Computed values

- CuIn2 (Fm-3m): r²SCAN conventional cell volume 249.5 Å³, number of formula units Z 4, volume per atom 20.79 Å³